At the r2SCAN+rVV10 level, C10H16N2S4 [P-1] shows a mean Bader basin volume (C) of 8.5 Å³, a mean Bader basin volume (H) of 6.6 Å³, a mean Bader basin volume (N) of 11.0 Å³ and a mean Bader basin volume (S) of 27.0 Å³.

At the r2SCAN+rVV10 level, the (10-13) surface of BaCuSi [P63/mmc] (another cut) shows a surface energy of 0.95 J/m2.